At the HSE06 level, SnInS3 [P-31m] shows a calculated Eg of 1.00 eV.
At the r2SCAN level, KC2O2N5 [P-1] shows a nitrogen 2p occupation number per atom of 2.9 and a normalized first moment of the occupied N 2p projected density of states about the VBM of -4.76 eV.
According to PBEsol, a neutral Hf vacancy (site 1 of 2) in ScHf2ZrN4 [P2/m] (32-atom cell, from the pure elements) has a formation energy E_f of 3.57 eV.
According to HSE06, KGaS2 [C2/c] has an ion-clamped dielectric constant of 3.90, an index of refraction (n) of 1.97, a birefringence of 0.089, a below-bandgap Fresnel reflectance of 0.107 and an αel of 11.7 Å³ per formula unit.
According to r2SCAN, Ga2CoZr [Cmcm] has a first-neighbor distance r(Co–Ga) of 2.42 angstrom and a first-neighbor distance r(Zr–Co) of 2.67 angstrom.
At the r2SCAN+rVV10 level, RhTe5 [Cmmm] shows a product of resistivity and electron mean free path along the least favourable axis of 91.3 ×10⁻¹⁶ Ω m².
At the r2SCAN level, YPO4 [I41/a] shows a ΔHf of -3.23 eV per atom.
At the r2SCAN level, La2O2(O2) [C2/m] (at 300 K) shows an intragranular κ_lat along the a axis (grain size 100 nm) of 5.6 W/m·K, a b-axis lattice thermal conductivity of a single 100 nm grain of 5.4 W/m·K and a lattice contribution to the thermal conductivity along c within one grain of size 100 nm of 4.2 W/m·K.
According to HSE06, the point defect V_B in Sr7HfB6O18 [R-3] has an E(2+/+) - E_VBM of 0.52 eV, an E_CBM - E(2+/+) of 5.61 eV, an E(+/0) - E_VBM of 1.56 eV, an E_CBM - E(+/0) of 4.57 eV, an E(0/-) - E_VBM of 2.45 eV and an E_CBM - E(0/-) of 3.67 eV.
According to r2SCAN+rVV10, α-NaFeO2-type BiKSe2 has a rate of change of the band gap with pressure of 41.5 meV/GPa, a calculated dE_g/d ln V of -1.59 eV, a calculated dE_g^dir/d ln V of -0.28 eV and a bulk modulus B of 38.3 GPa.
According to r2SCAN, NiGe2P3 [Imm2] has an ε2 at 0.5 eV excluding the intraband (Drude) term of 27, an ε2 at 0.75 eV excluding the intraband (Drude) term of 28, an ε2 at 1 eV excluding the intraband (Drude) term of 10, an ε2 at 1.25 eV excluding the intraband (Drude) term of 4.2, an ε2 at 1.5 eV excluding the intraband (Drude) term of 6.9 and an ε2 at 2 eV excluding the intraband (Drude) term of 11.
At the r2SCAN level, La2Ni5Ir5 [Pmmm] shows a CIELAB lightness L* of 85, an a* value of 0.00, a color parameter b* of 2 and a chroma C* of 2.